Task: estimate the r2SCAN's bands fitted to HSE06's (with spin-orbit coupling) result for AgCuWTe₄ [#23] (temperature: 600, bands: hse06, carriers: holes, doping: 19).
Answer: band-gap energy of the bands employed, from HSE06 with spin-orbit coupling (SOC) 0.96 eV

Task: estimate the r2SCAN's bands fitted to HSE06's (with spin-orbit coupling) result for ordered CdTe₀.₂₅Se₀.₇₅ [#215].
Answer: band-gap energy of the bands employed, from HSE06 with spin-orbit coupling (SOC) 1.21 eV

Task: estimate the r2SCAN's bands fitted to HSE06's (with spin-orbit coupling) result for Sr2HfSe4 [Pbam] (temperature: 900, bands: hse06, carriers: electrons, doping: 19).
Answer: band-gap energy of the bands employed, from HSE06 with spin-orbit coupling (SOC) 1.74 eV

Q: What does r2SCAN's bands fitted to HSE06's (with spin-orbit coupling) give for CaIn₂P₂ [#194]?
A: The band-gap energy of the bands employed, from HSE06 with spin-orbit coupling (SOC) is 1.12 eV.

Q: What does r2SCAN's bands fitted to HSE06's (with spin-orbit coupling) give for AgInTeSe [#9] (temperature: 300, bands: hse06, carriers: holes, doping: 19)?
A: The band-gap energy of the bands employed, from HSE06 with spin-orbit coupling (SOC) is 0.81 eV.

Task: estimate the r2SCAN's bands fitted to HSE06's (with spin-orbit coupling) result for CsCd₄P₃ [#123].
Answer: band-gap energy of the bands employed, from HSE06 with spin-orbit coupling (SOC) 1.20 eV

Task: estimate the r2SCAN's bands fitted to HSE06's (with spin-orbit coupling) result for ZnInAsTe [R3m].
Answer: band-gap energy of the bands employed, from HSE06 with spin-orbit coupling (SOC) 0.81 eV

Task: estimate the r2SCAN's bands fitted to HSE06's (with spin-orbit coupling) result for CuAlSeS [#9] (temperature: 600, bands: hse06, carriers: holes, doping: 19).
Answer: band-gap energy of the bands employed, from HSE06 with spin-orbit coupling (SOC) 2.69 eV

Q: What does r2SCAN's bands fitted to HSE06's (with spin-orbit coupling) give for AuSbTe [#19]?
A: The band-gap energy of the bands employed, from HSE06 with spin-orbit coupling (SOC) is 0.43 eV.